Computed values

With DFT-PBEsol, we obtain for orthorhombic U2O2Cl5 (space group Cmmm) a largest spin moment on one atom of 1.555 μB.
With PBE0, we obtain for a Ga_Cd center (site 1 of 2) in tetragonal ordered Mg0.25Cd0.75Te (space group I-42m) (sublattice concentration 1/12) a largest spin moment on one atom of 0.216 μB.
Calculations on triclinic Cs2RbVF6 (space group P-1) with PBE+U yield a largest spin moment on one atom of 1.890 μB.
With DFT-PBEsol, we obtain for tetragonal Li2EuGeS4 (space group I-42m) a largest spin moment on one atom of 6.827 μB.
With vdW-DF2, we obtain for triclinic FeTeCl7 (space group P1) a largest spin moment on one atom of 3.662 μB.
With DFT (r2SCAN), we obtain for cubic CmO2 (space group Fm-3m) (biaxially strained by -1% in the (111) plane) a largest spin moment on one atom of 5.950 μB, an energy relative to the unstrained cell of 1.761 meV/atom and a mean in-plane stress, positive in tension of -2.081 GPa.
With r2SCAN+rVV10, we obtain for Co substituting for Ca in cubic CaSiO3 perovskite (space group Pm-3m) (25% Co) (remark: doubtful: the cell's symmetry or starting geometry may have kept it from a lower structure) a largest spin moment on one atom of 2.741 μB.